We ran r2SCAN+rVV10 on BS in P-3m1 and found that its smallest boron–boron separation d_min is 1.70 angstrom and its minimum boron–sulfur bond distance d_min is 1.95 angstrom.
We ran GGA-PBEsol on Sc2MnNi3 in Cmmm (+1.6% uniaxial strain along [001]) and found that its density of states within about 0.2 eV of the Fermi energy is 0.725 states/eV per atom, its spin polarization around the Fermi energy is -27.05 %, its largest atomic spin magnetic moment is 3.319 Bohr magnetons, its E(ε) − E(0) is 0.931 meV per atom and its σ_uniaxial (tensile > 0) is 1.375 GPa.
When Ca2CoNb2O8 in #15 is calculated with r2SCAN+U, the mean Co spin magnetic moment including the spin polarization it induces is 3 Bohr magnetons.
We ran r²SCAN on a neutral O vacancy in MgAlON in #29 (O-rich conditions) and found that its E_f is 7.0 eV.
When a Si vacancy in TiSi2O6 in #15 (at the defect's most favorable μ limit) is calculated with r2SCAN with HSE06 band edges, the defect formation energy of the +1 charge state for EF at the valence band edge is 4.28 eV, the defect formation energy of the -1 charge state for EF at the valence band edge is 9.17 eV, the defect formation energy of the -2 charge state for EF at the valence band edge is 12.62 eV, the defect formation energy of the -3 charge state for EF at the valence band edge is 16.85 eV and the defect formation energy of the -4 charge state for EF at the valence band edge is 21.33 eV.
We ran r²SCAN on the (100) AgPSe surface in #62 (Se termination above Ag) and found that its E_vac − EF is 4.6 eV.
When an Y-on-La substitution in hexagonal La2O3 in #164 is calculated with HSE (remark: a level of Y_La(-1) may be missing; shallow levels aren't counted), the q_min (most negative stable charge) is -1 e.
When Hg2CdO2(SeO4) in #2 is calculated with r²SCAN, the modulus of elasticity in shear is 17.8 GPa, the Young's modulus is 48.8 GPa, the Poisson ratio (ν) is 0.37, the ρ is 7.35 g/cm^3, the incompressibility K is 55.9 GPa and the universal anisotropy index A^U is 2.3.
When Al5P4As in I-4m2 is calculated with PET-OMat-S (machine-learned potential), the formation energy per atom is -0.6 eV/atom.
We ran GGA-PBEsol on AgAlS2 in #166 (-1.2% [1-100] uniaxial strain) and found that its min. optical phonon freq. at Γ (imag. as negative) is 67.06 cm⁻¹.
When C12H12CrO6 in #146 is calculated with r2SCAN+rVV10, the energy above the convex hull is 294 meV per atom, the atomisation energy per atom is 4.97 eV/atom and the ρ is 1.72 g/cm^3.
When a neutral Mo vacancy (next to 8 Mo) in NbW2Mo5 in I4/mmm (32-atom cell, from the pure elements) is calculated with HSE (remark: doubtful: it includes the strain energy of another functional's geometry), the E_f is 4.6 eV.
When Sr4Te3 in R-3m is calculated with r2SCAN+rVV10 (remark: metallic, and in good metals electrons carry most of the heat), the bulk/shear modulus ratio is 1.83, the longitudinal wave speed cL is 3.37 km/s, the shear wave velocity is 1.90 km/s, the vm is 2.11 km/s, the Debye temperature TD is 183 K and the minimum phonon thermal conductivity is 0.34 W/(m·K).
We ran r2SCAN+rVV10 on C2H6F3NOSi in #14 and found that its me*[010] is 0.83 m_e, its conduction-band effective mass at 5° from the normal to the (001) plane is 2.4 m_e and its me* at 5° from a is 4.5 m_e.
We ran r²SCAN on Ce2Te4O11Cl2 in #2 and found that its energy above the convex hull is 0.0 meV per atom, its atomisation energy per atom is 4.56 eV/atom, its ρ is 4.76 g/cm^3 and its formation enthalpy with spin-orbit coupling is -1.871 eV/atom.
When Ce2PmHoN4 in #10 is calculated with HSE (remark: 4f levels left out), the theoretical bandgap is 0.0 eV.
We ran HSE06 with spin-orbit coupling where it matters, at 300 K on h-YInO3 and found that its electron density-of-states effective mass (HSE06) is 0.40 m_e.
We ran r2SCAN+rVV10 on the orthorhombic Ca3GeO(110)/trigonal La2O3(0001) interface and found that its interfacial work of separation is 1.41 J m-2, its minimum distance across the interface d_min is 2.19 angstrom and its dipole-induced potential shift at the interface is 1.43 eV.
We ran LDA on SrCa2SSe2 in Immm (-1.2% biaxial strain in the (001) plane) and found that its mean atomic volume is 24 Å^3/atom.
When the cubic SrTiO3(100)/tetragonal BaO2(001) interface is calculated with r2SCAN+rVV10, the interfacial work of separation is 1.47 J m-2, the minimum distance across the interface d_min is 2.05 angstrom and the dipole-induced potential shift at the interface is 0.897 eV.
When Rb2NpBr4F2 in C2/m is calculated with r2SCAN+U, the abs(CQ) for Br is 86.8 MHz, the frequency of the uppermost Br NQR line is 46.3 MHz, the Vzz(F) is 3.76 ×10²¹ V/m² and the ηQ(F) is 0.25.
When RbBr in #160 is calculated with HSE, the theoretical smallest direct gap is 5.231 eV and the hole conductivity effective mass (directional harmonic mean) is 1.622 m_e. In experiments on RbBr (Fm-3m), the band gap is 7.7 eV (single crystal).
When Fe3GaSn2 in #191 is calculated with r²SCAN, the plasma energy is 2.52 eV, the root-mean-square Fermi velocity is 3.65 ×10⁵ m/s, the electrical resistivity times electron MFP is 29.3 ×10⁻¹⁶ Ω m², the lowest plasma frequency ωp is 1.88 eV, the largest principal plasma frequency is 2.79 eV and the ρλ product along the best axis is 22.9 ×10⁻¹⁶ Ω m².
We ran r²SCAN on LiNi4Cd in #216 and found that its formation energy per atom is 0.0 eV/atom.
We ran r2SCAN+rVV10 on the tetragonal Sr3Ti2O7(001)/monoclinic HfS3(001) interface and found that its interfacial work of separation is 0.370 J m-2, its minimum distance across the interface d_min is 3.06 angstrom and its dipole-induced potential shift at the interface is -0.793 eV.
When LiTlBe2Cl6 in #15 is calculated with r2SCAN+rVV10, the mean atomic volume is 24 Å^3/atom.
When monoclinic ThC2 is calculated with r²SCAN, the formation energy per atom is -0.4 eV/atom. Experiment gives it a formation enthalpy of -117.2 kJ/mol (monoclinic, 298 K).
When Y2SnP in R-3m is calculated with r2SCAN+rVV10, the number of electrons in occupied 4d states per Y atom is 2.0, the number of electrons in occupied 5s states per Sn atom is 1.5, the centre of gravity of the occupied Sn 5s states with respect to the Fermi energy is -7.19 eV, the number of electrons in occupied 5p states per Sn atom is 2.9, the centre of gravity of the occupied Sn 5p states with respect to the Fermi energy is -1.79 eV and the number of electrons in occupied 3p states per P atom is 3.9.
When MgMn2Hg2Te5 in #8 (nonmagnetic calculation) is calculated with r²SCAN, the unit-cell parameter a is 14.56 angstrom, the length of lattice vector b is 4.504 angstrom, the lattice parameter c is 10.63 angstrom, the ρ is 6.489 g/cm^3 and the ⟨dNN⟩ is 2.598 angstrom.
We ran r²SCAN on DyZn3 in Pnma and found that its unscreened free-carrier plasma energy ħω_p is 3.73 eV, its unscreened plasma energy (minimum over polarisation directions) is 3.24 eV, its energy of the lowest plasmon mode is 13.57 eV, its LSPR quality factor −ε′/ε″ (λ = 633 nm) is 0.07, its solar energy absorption of an opaque layer is 40 % and its luminous transmittance T_lum for a 10 nm thin film is 22 %.
When Nb6PtGa in #200 is calculated with r²SCAN, the electronic density of states N(EF) with SO coupling is 1.45 per eV per atom.
When Ni4Au2CuAgPb8 in #12 is calculated with HSE (remark: doubtful: it includes the strain energy of another functional's geometry), the energy relative to the composition-weighted average of Ni2AuAgPb4 and Ni2AuCuPb4 in their P2/m forms is 3.108 meV per atom.